Q: What does LDA give for L11 PtCu (R$\bar{3}$m)?
A: The density of states within about 0.2 eV of the Fermi level is 0.406 states/eV per atom and the mean Fermi velocity is 7.667 10⁵ m/s.

Task: estimate the LDA result for YPtGe (Pnma) (species: N2, one step: N2).
Answer: energy given off on taking up N2 3.10 eV per molecule and mass that the first step takes up as N2 2.0 %

Task: estimate the r2SCAN result for Hf$_{2}$Ni$_{3}$Au (P4mm).
Answer: resistivity times mean free path along worst axis 26.9 ×10⁻¹⁶ Ω m²

Task: estimate the r2SCAN+SOC result for CdSiAsP (Cc).
Answer: undoped conductivity over relaxation time (900 K) 0.00063 ×10¹⁸ per Ω m s